Simulation summary

| formula | symmetry | system | functional | remark | result |
|---|---|---|---|---|---|
| SSe3SnZr | - | 2D sheet, +1% in-plane uniaxial strain perpendicular to the shortest lattice vector | r2SCAN | - | strain energy Es 0.014 meV atom⁻¹; uniaxial stress (tension positive) 0.099 N/m |
| rutile O2Ru | - | sheared by +4.5% between the [110] and [001] axes | GFN1-xTB (tight binding) | - | strain energy Es 4.919 meV atom⁻¹; stress in shear 3.296 GPa |
| KIrS2 | R3m | +3% uniaxial strain along [0001], other dimensions held | PBEsol+SOC | - | strain energy Es 5.090 meV atom⁻¹; axial stress under uniaxial loading (tensile positive) 2.669 GPa |
| Si3Ge2Sn | I-4m2 | -3.6% uniaxial strain along [001] | PBEsol | - | strain energy Es 8.067 meV atom⁻¹; axial stress under uniaxial loading (tensile positive) -2.876 GPa |
| hexagonal NNi3 | - | under biaxial strain of +1.2% in the (10-10) plane | PET-OMAD-S (machine-learned potential) | - | strain energy Es 2.472 meV atom⁻¹; mean in-plane stress σ∥ (positive = tensile) 3.470 GPa |
| Nb | Im-3m | -1.6% biaxial strain in the (110) plane | GFN1-xTB (tight binding) | - | strain energy Es 3.864 meV atom⁻¹; mean in-plane stress σ∥ (positive = tensile) -2.763 GPa |
| monoclinic Cd6S2Se3Te | Cm | under biaxial strain of -1.6% in the (001) plane | Stillinger-Weber (force field) | - | strain energy Es 4.692 meV atom⁻¹; mean in-plane stress σ∥ (positive = tensile) -1.729 GPa |
| tetragonal CaO3Ti perovskite | - | uniaxial [110] strain of +1.5%, laterally clamped | r2SCAN | - | strain energy Es 2.561 meV atom⁻¹; axial stress under uniaxial loading (tensile positive) 4.786 GPa |
| Si | Ia-3 | -0.5% biaxial strain in the (111) plane | HSE06 | - | strain energy Es 0.660 meV atom⁻¹; mean in-plane stress σ∥ (positive = tensile) -1.108 GPa |
| trigonal Na2Sb2Th | P-3m1 | sheared by +0.75% between the [1-100] and [11-20] axes | HSE06 | - | strain energy Es 0.135 meV atom⁻¹; stress in shear 0.183 GPa |
| lime (CaO) | - | under uniaxial strain of +0.8% in the [110] direction | rev-vdW-DF2 | - | strain energy Es 0.524 meV atom⁻¹; axial stress under uniaxial loading (tensile positive) 1.496 GPa |
| LiNbO3-type MnO3Ti | - | (0001) biaxial strain, ε∥ = -2.4%, ε⊥ = 0 | r2SCAN | doubtful | strain energy Es 19.21 meV atom⁻¹ |
| trigonal Hf2S4Se2Sn | P3m1 | under biaxial strain of +0.75% in the (0001) plane | LDA | - | strain energy Es 1.151 meV atom⁻¹; mean in-plane stress σ∥ (positive = tensile) 1.183 GPa |
| rock-salt SrO | Fm-3m | +0.75% uniaxial strain along [001] | mBEEF | - | strain energy Es 0.136 meV atom⁻¹; axial stress under uniaxial loading (tensile positive) 1.021 GPa |
| monoclinic Ge3SSe2Y6 | C2/m | (001) biaxial strain, ε∥ = +1.5%, ε⊥ = 0 | SevenNet-l3i5 (machine-learned potential) | - | strain energy Es 4.887 meV atom⁻¹; mean in-plane stress σ∥ (positive = tensile) 2.018 GPa |
| HfTa | Pm-3m | -1.5% biaxial strain in the (001) plane | PET-OMAD-S (machine-learned potential) | - | strain energy Es -0.629 meV atom⁻¹; mean in-plane stress σ∥ (positive = tensile) 0.218 GPa |
| rutile-type O2Zr | P42/mnm | under biaxial strain of +1% in the (001) plane | rigid-ion Morse (force field) | - | strain energy Es 3.497 meV atom⁻¹; mean in-plane stress σ∥ (positive = tensile) 4.337 GPa |
| trigonal ordered MgS0.5Te0.5 | P3m1 | under uniaxial strain of -3% in the [0001] direction | r2SCAN | - | strain energy Es 4.201 meV atom⁻¹; axial stress under uniaxial loading (tensile positive) -1.537 GPa |
| monoclinic ordered In0.5Ga0.25Al0.25P | Pm | under uniaxial strain of -3% in the [010] direction | GFN1-xTB (tight binding) | - | strain energy Es 5.996 meV atom⁻¹; axial stress under uniaxial loading (tensile positive) -2.735 GPa |
| monoclinic KLiO2Zn | C2/m | uniaxial [001] strain of +3.6%, laterally clamped | r2SCAN | - | strain energy Es 5.689 meV atom⁻¹; axial stress under uniaxial loading (tensile positive) 4.136 GPa |
| orthorhombic AlNbO4 | Pnc2 | uniaxial [100] strain of +2.4%, laterally clamped | vdW-DF-cx | - | strain energy Es 6.354 meV atom⁻¹; axial stress under uniaxial loading (tensile positive) 8.776 GPa |
| monoclinic Pd3Si4 | C2/m | under biaxial strain of +2% in the (100) plane | PBEsol | - | strain energy Es 8.569 meV atom⁻¹; mean in-plane stress σ∥ (positive = tensile) 4.368 GPa |
| TiSi2-type Al2Ru | - | uniaxial [010] strain of +3.6%, laterally clamped | AM05 | - | strain energy Es 17.16 meV atom⁻¹; axial stress under uniaxial loading (tensile positive) 10.62 GPa |
| trigonal MgO3Zn2 | P3m1 | under biaxial strain of +3% in the (0001) plane | PBEsol | - | strain energy Es 15.97 meV atom⁻¹; mean in-plane stress σ∥ (positive = tensile) 7.178 GPa |